formula, space group, functional, result
Ag2SSc2Se7Ti2, Cm, r2SCAN, unit cell volume 654.2 Å³; number of formula units Z 2
cubic F3PbRb, -, r2SCAN, unit cell volume (5 atoms) 110.7 Å³